Sr2IrPt3Al4 [P-4m2] / r2SCAN / ΔE_hull 14 meV per atom / cohesive energy (E_coh) 5.23 eV per atom / N(EF) 0.39 per eV per atom / bare electronic specific heat coefficient γ 9.1 mJ/(mol K²) / calculated density 9.08 g cm⁻³ / spin-orbit-corrected formation energy per atom -0.994 eV per atom
TbRh2B2C [I4/mmm], (100) surface, 3.8 Å film / PBEsol+DMFT / linear specific heat coefficient γ 5.202 mJ/(mol K²)
Ca3Au4Al7 [C2/m] / r2SCAN / ΔE_hull 16 meV per atom / cohesive energy (E_coh) 3.84 eV per atom / N(EF) 0.35 per eV per atom / bare electronic specific heat coefficient γ 11.6 mJ/(mol K²) / calculated density 6.69 g cm⁻³ / spin-orbit-corrected formation energy per atom -0.645 eV per atom
Ni5SiAs [P4/mmm] / PBEsol+DMFT / linear specific heat coefficient γ 12.334 mJ/(mol K²)
ZrVPt2Se8 [P2/m] / PBEsol+DMFT / linear specific heat coefficient γ 37.94 mJ/(mol K²)
Ca3PtP2 [Pnma] / HSE06, harmonic, at constant volume / lattice heat capacity at 298 K from HSE06 harmonic phonons 139.8 J/(mol K)
BaAg6In6 [Immm] / r2SCAN / ΔE_hull 18 meV per atom / cohesive energy (E_coh) 2.80 eV per atom / N(EF) 0.31 per eV per atom / bare electronic specific heat coefficient γ 9.4 mJ/(mol K²) / calculated density 8.55 g cm⁻³
Zn2GeO4 [R-3] / r2SCAN / Cv (T = 50 K) 25.9 J/(mol K) / Cv (T = 100 K) 63.0 J/(mol K) / Cv (T = 200 K) 106.4 J/(mol K) / Cv (T = 298 K) 130.9 J/(mol K) / Cv (T = 600 K) 160.3 J/(mol K) / Cv (T = 1000 K) 168.7 J/(mol K) [observed: heat capacity = 131.86 J/(mol K) (298.15 K)]